Y₄GaTe₃ [P2/c], (121) facet
functional: r2SCAN
molecular NH₃ adsorption energy (DFT, r2SCAN): -1.09 eV

scandium monotelluride [P6₃/mmc], (101̄0) facet
functional: r2SCAN
molecular NH₃ adsorption energy (DFT, r2SCAN): -1.13 eV